Calculated properties

1. PdTeCl2 (P-1): HSE06 theoretical smallest direct band-gap energy E<sub>g</sub>,dir 1.84 eV, theoretical fundamental gap including spin–orbit effects 1.72 eV, theoretical minimum vertical band gap in the presence of SOC 1.81 eV
2. CaCoPdGe<sub>2</sub> (No. 119): r2SCAN (remark: metallic, and in good metals electrons carry most of the heat) bulk modulus divided by modulus of rigidity 1.91, longitudinal sound velocity 4.89 km s⁻¹, transverse sound velocity 2.72 km s⁻¹, Debye sound velocity v<sub>D</sub> 3.03 km s⁻¹, θ<sub>D</sub> 346 K, minimum lattice contribution to the thermal conductivity 0.85 W/mK
3. (010) AgInMo<sub>2</sub>O<sub>8</sub> surface (No. 13): r2SCAN VBM depth below vacuum 7.74 eV
4. La<sub>2</sub>Ir<sub>4</sub>SnGe<sub>3</sub> (No. 115): r2SCAN density of electronic states at ε<sub>F</sub> 0.46 per eV per atom
5. Li2O (Fm-3m), S on O's site, in the growth that favours it most: r2SCAN with HSE06 band edges formation energy with the Fermi level at midgap 2.05 eV
6. La2NiPt4Sb3 (P-4m2): r2SCAN electric field gradient (EFG) V<sub>zz</sub> at lanthanum nuclei 2.08 ×10²¹ V/m², electric field gradient asymmetry η at the lanthanum nucleus 0.47, size of the La NMR quadrupolar coupling C<sub>Q</sub> 10.4 MHz, highest zero-field quadrupole resonance frequency of the La nuclei 2.17 MHz, electric field gradient (EFG) V<sub>zz</sub> at nickel nuclei -2.86 ×10²¹ V/m²
7. GaGeO2N (C2/m): an optimally tuned hybrid (PBE-based, with a spin-orbit correction) theoretical energy difference ΔE<sub>g</sub> between the smallest direct and fundamental band gaps using the optimally tuned (OT) hybrid 0.38 eV
8. AlGa<sub>2</sub>Ge (No. 123): r2SCAN lowest optical phonon frequency at Γ (imaginary shown as negative) -61.11 cm-1
9. NiS<sub>6</sub>F<sub>2</sub> (No. 12), at a temperature of 300 K: r2SCAN+rVV10 median group velocity of heat-carrying phonons along the direction of lowest thermal conductivity 1.3 km s⁻¹, median lifetime of heat-carrying phonons along the direction of lowest thermal conductivity 6.0 ps
10. In<sub>7</sub>GaSe<sub>8</sub> (No. 156), neutral In antisite on the Se site (In<sub>Se</sub>) (site 7 of 8), 48-atom cell, chemical potentials of the pure elements: MACE-MPA-0+D3(BJ) (machine-learned potential) E<sub>form</sub> 1.98 eV
11. AuAg<sub>5</sub> (No. 123): r2SCAN ρ<sub>0λ</sub> along c 10.61 10⁻¹⁶ Ω m²
12. CaCu<sub>8</sub>Sn<sub>3</sub> (No. 156): r2SCAN NN Cu–Cu separation 2.50 Å, first-neighbor distance r(Cu–Sn) 2.91 Å, first-neighbor distance r(Ca–Cu) 2.99 Å
13. YHf2Ru3 (P4/mmm): PBEsol formation energy per atom -0.61 eV/atom
14. HfOSe (No. 129), under biaxial strain of -2.25% in the (110) plane, other dimensions fixed: HSE06 theoretical band gap 1.36 eV
15. RbSn<sub>4</sub>S<sub>8</sub> (No. 12), at a temperature of 300 K: r2SCAN+rVV10 100 × F<sub>cubic</sub>/F<sub>harmonic</sub> at classical thermal displacements 19, percentage contribution of four-phonon processes to the scattering of heat-carrying phonons 8, wave-like tunneling share of κ<sub>L</sub> in percent 7
16. La<sub>5</sub>RuIr<sub>2</sub> (No. 8): r2SCAN mean Bader effective charge Q<sub>B</sub> of La 1.08 e, mean Bader effective charge Q<sub>B</sub> of Ru -1.68 e, mean Bader effective charge Q<sub>B</sub> of Ir -1.87 e
17. VNi6Rh (Amm2): r2SCAN magnetization 0.30 T, DOS spin polarization at E<sub>F</sub> -71 %
18. NbAs (001) [I4<sub>1</sub>md]/MgF<sub>2</sub> (100) [P4<sub>2</sub>/mnm] interface: r2SCAN+rVV10 with HSE06 band edges (remark: this method failed a lab check: a barrier's change between two metals on one substrate) Schottky barrier to the valence band 7.37 eV
19. ML WSe<sub>2</sub> contacted by Pt (110): r2SCAN+rVV10 rigid work of separation 1.521 J/m^2, interlayer distance 2.323 Å, WF of the contact 5.363 eV, vacuum-level shift ΔE<sub>vac</sub> upon sheet adsorption -0.910 eV
20. Y<sub>3</sub>Cu<sub>2</sub>Sn<sub>4</sub> (No. 12), Mössbauer hyperfine parameters of 119Sn: r2SCAN site-averaged isomer shift δ<sub>IS</sub> (CaSnO<sub>3</sub> or SnO<sub>2</sub> reference) 1.85 mm/s
21. CsK<sub>3</sub>Te<sub>2</sub> (No. 115): B1WC theoretical lowest direct bandgap 2.922 eV
22. α-TiNI, Ce on the Ti site (Ce<sub>Ti</sub>): r2SCAN+rVV10 with HSE06 band edges (remark: further charges may be stable) (0/+2) thermodynamic transition level above the valence band edge 0.02 eV, (0/+2) thermodynamic transition level below the conduction band edge 0.53 eV
23. antiperovskite Sr<sub>3</sub>SnO, Mn on the Sr site (Mn<sub>Sr</sub>): r2SCAN+rVV10 with HSE06 band edges number of unpaired electrons per defect of charge 0 5
24. FrAuS (No. 63): PBEsol lowest optical phonon frequency at Γ (imaginary shown as negative) 23.70 cm-1